Ba1 Cu1 Fe1 O5 Y1 (#99) ([001] axis strained uniaxially by -1%) was studied in r2SCAN meta-GGA (remark: not the ground state), where its softest optical mode frequency at q = 0 (negative if unstable) equals 91.49 cm^-1.

Within r2SCAN meta-GGA, L12 TiZn3 (Pm-3m) is found to have a shear modulus G of 44.8 GPa, a Young modulus of 119 GPa, a Poisson's ratio of 0.32, a density of 6.95 g/cm3, a modulus of hydrostatic compression of 112 GPa and an elastic anisotropy (universal index) of 4.2.